DFT results

FrAmS₂ (R-3m) by r2SCAN+rVV10 -> interband contribution to ε2 at 0.5 eV 1.7, interband contribution to ε2 at 0.75 eV 3.7, interband contribution to ε2 at 1 eV 0.67, interband contribution to ε2 at 1.25 eV 0.49, interband contribution to ε2 at 1.5 eV 0.20, interband contribution to ε2 at 2 eV 1.8
YSc₂Zn₂ (Cmcm) by r2SCAN -> interband contribution to ε2 at 3 eV 11, interband contribution to ε2 at 5 eV 5.8
Ti₆Nb₅Pt (Immm) by r2SCAN -> interband contribution to ε2 at 3 eV 17, interband contribution to ε2 at 5 eV 9.8
ZrNb₃In₂C₂ (P3m1) by r2SCAN -> interband contribution to ε2 at 0.5 eV 40, interband contribution to ε2 at 0.75 eV 33, interband contribution to ε2 at 1 eV 30, interband contribution to ε2 at 1.25 eV 26, interband contribution to ε2 at 1.5 eV 21, interband contribution to ε2 at 2 eV 19